First-principles data

We ran linear response in r²SCAN on Nb2S (#12) and found that its electron-phonon coupling λ is 0.62.